Within r2SCAN+rVV10, non-crystalline In0.82Si0.18O1.59 (remark: a learned potential made the glass) is found to have a vibrational contribution to the entropy at 300 K of 2.53 k_B per atom and a zero-point energy of 68.7 meV per atom.
Within r2SCAN+rVV10, non-crystalline Si0.72Mg0.28OxNy (N/(N+O) = 0.4) (remark: a learned potential made the glass) is found to have a vibrational contribution to the entropy at 300 K of 1.56 k_B per atom and a zero-point energy of 99.9 meV per atom.
Within r2SCAN+rVV10, non-crystalline Sn0.55Zn0.45O1.55 (remark: a learned potential made the glass) is found to have a vibrational contribution to the entropy at 300 K of 2.53 k_B per atom and a zero-point energy of 64.6 meV per atom.
non-crystalline Hf0.76Al0.12Zr0.12O1.94 was studied in r2SCAN+rVV10 (remark: a learned potential made the glass), where its vibrational contribution to the entropy at 300 K equals 2.32 k_B per atom and its zero-point energy equals 69.8 meV per atom.
Within r2SCAN+rVV10, amorphous Hf50Y33Zr17 oxynitride with 22% N (remark: a learned potential made the glass) is found to have a vibrational contribution to the entropy at 300 K of 2.50 k_B per atom and a zero-point energy of 64.6 meV per atom.
non-crystalline Hf0.93Al0.07O1.965 was studied in r2SCAN+rVV10 (remark: a learned potential made the glass), where its vibrational contribution to the entropy at 300 K equals 2.39 k_B per atom and its zero-point energy equals 68.9 meV per atom.
amorphous Co50Fe21Zr17Nb12 was studied in DFT-r2SCAN (remark: a learned potential made the glass), where its vibrational contribution to the entropy at 300 K equals 3.91 k_B per atom and its zero-point energy equals 32.5 meV per atom.
Within r2SCAN+rVV10, non-crystalline B–C–H (40 at.% B, 55 at.% C and 5 at.% H, 2.944 g/cm3) (remark: a learned potential made the glass; the glass is under strong stress) is found to have a vibrational contribution to the entropy at 300 K of 0.595 k_B per atom and a zero-point energy of 158 meV per atom.
a-Ni27Ta73 was studied in DFT-r2SCAN (remark: a learned potential made the glass; some cells are partly ordered), where its vibrational contribution to the entropy at 300 K equals 4.62 k_B per atom and its zero-point energy equals 25.9 meV per atom.
a-Ni78P14W8 was studied in DFT-r2SCAN (remark: a learned potential made the glass), where its vibrational contribution to the entropy at 300 K equals 3.51 k_B per atom and its zero-point energy equals 38.9 meV per atom.
Within DFT-r2SCAN, a-Co50Fe21Nb12Ta17 (remark: a learned potential made the glass) is found to have a vibrational contribution to the entropy at 300 K of 3.93 k_B per atom and a zero-point energy of 32.7 meV per atom.
non-crystalline Si0.84Ba0.06Al0.05B0.05OxNy (N/(N+O) = 0.8) was studied in r2SCAN+rVV10 (remark: a learned potential made the glass), where its vibrational contribution to the entropy at 300 K equals 1.40 k_B per atom and its zero-point energy equals 108 meV per atom.
non-crystalline Ti0.89Nb0.11O2.055 was studied in r2SCAN+rVV10 (remark: a learned potential made the glass), where its vibrational contribution to the entropy at 300 K equals 2.10 k_B per atom and its zero-point energy equals 74.1 meV per atom.
Within r2SCAN+rVV10, non-crystalline Ge25Se60Te15 (remark: a learned potential made the glass) is found to have a vibrational contribution to the entropy at 300 K of 5.05 k_B per atom and a zero-point energy of 26.6 meV per atom.
amorphous Si65Al21Zr14 oxynitride with 51% N was studied in r2SCAN+rVV10 (remark: a learned potential made the glass), where its vibrational contribution to the entropy at 300 K equals 1.50 k_B per atom and its zero-point energy equals 100 meV per atom.
non-crystalline Ti0.54Nb0.26Bi0.2O2.03 was studied in r2SCAN+rVV10 (remark: a learned potential made the glass), where its vibrational contribution to the entropy at 300 K equals 2.38 k_B per atom and its zero-point energy equals 69.5 meV per atom.